crystal & symmetry & functional & result \\
\hline
orthorhombic Al$_{2}$In$_{2}$P$_{3}$Sb & Pmm2 & DFT (PBEsol) & conventional cell volume 197.9 Å³; number of formula units Z 1 \\
tetragonal Cd$_{3}$Pd$_{5}$ & I4/mmm & r2SCAN+rVV10 & conventional cell volume 258.1 Å³; number of atoms in the cell 16 \\
tetragonal LaPd$_{2}$Sb$_{2}$ & P4/nmm & PET-MAD-S 1.6 (machine-learned potential) & unit cell volume (10 atoms) 229.1 Å³ \\
trigonal IMoNbTe$_{3}$ & P3m1 & r2SCAN+rVV10 & unit-cell volume 160.3 Å³; number of formula units Z 1; volume per atom 26.72 Å³ \\
tetragonal HgMnTe & P4/nmm & r2SCAN+rVV10 & unit cell volume 175.4 Å³; number of atoms in the cell 6 \\
orthorhombic AlBNP & Pmm2 & r2SCAN+D4 & unit cell volume (Z = 1) 44.17 Å³ \\
tetragonal Al$_{4}$AuCu & I422 & EAM (force field) & conventional cell volume (12 atoms) 207.2 Å³ \\
Cs2Pd4U6S17 & P4/mnc & DFT (r2SCAN) & unit cell volume (Z = 2) 1422 Å³ \\
tetragonal N$_{2}$SrTi & P4/nmm & PET-OMat-S (machine-learned potential) & unit cell volume 118.0 Å³; number of formula units Z 2; volume per atom 14.75 Å³ \\
tetragonal GeO$_{2}$ & I4/m & PBE+D3(BJ) & volume of the unit cell (24 atoms) 280.3 Å³ \\
Zr4AlN3 & P63/mmc & PET-OMat-S (machine-learned potential) & conventional cell volume 229.5 Å³; number of formula units Z 2 \\
cascandite (CaHO$_{9}$ScSi$_{3}$) & - & DFT (r2SCAN) & unit cell volume 346.2 Å³; number of formula units Z 2 \\
orthorhombic BrCdCl$_{5}$Cs$_{2}$Pb & Pmmm & DFT (PBEsol) & volume of the conventional unit cell (10 atoms) 326.4 Å³ \\
Zr6Zn23B & Fm-3m, no. 225 & DFT (r2SCAN) & volume of the unit cell 1808 Å³; number of atoms in the cell 120 \\
orthorhombic N$_{5}$NbWZr & Pmmn & DFT (r2SCAN) & unit cell volume 418.6 Å³; number of atoms in the cell 32; volume per atom 13.08 Å³ \\
hexagonal Ni$_{15}$Sb$_{10}$Sm$_{6}$ & P6$_{3}$/m & r2SCAN+rVV10 & unit-cell volume 1122 Å³; number of atoms in the cell 62; volume per atom 18.09 Å³ \\
monoclinic Hg$_{2}$O$_{4}$S & P2/c & r2SCAN+D3(BJ) & volume of the unit cell 232.5 Å³; number of atoms in the cell 14 \\
orthorhombic Ni$_{3}$Rh$_{2}$ & Immm & PET-OMat-S (machine-learned potential) & unit-cell volume (Z = 2) 122.1 Å³; volume per atom 12.21 Å³ \\
orthorhombic Pb$_{3}$STe$_{3}$Zn & Amm2 & DFT-LDA & volume of the conventional unit cell 485.8 Å³; number of atoms in the cell 16 \\
Na2SrOsO6 & Fm-3m & DFT (PBEsol) & volume of the unit cell 604.8 Å³; number of formula units Z 4 \\
rhombohedral AlS$_{6}$ScY$_{2}$ & R3 & DFT (r2SCAN) & cell volume V (hexagonal axes, 30 atoms) 655.2 Å³; volume per atom 21.84 Å³ \\
Co3Pt2PdNi2 & Pmmm & DFT (PBEsol) & volume of the unit cell 97.90 Å³; number of atoms in the cell 8 \\
tetragonal AuBaGa$_{3}$ & I4mm & DFT-LDA & cell volume 213.0 Å³; number of atoms in the cell 10 \\
monoclinic CoO$_{6}$Si$_{2}$Sr & C2/c & r2SCAN+U & unit cell volume (40 atoms) 466.4 Å³ \\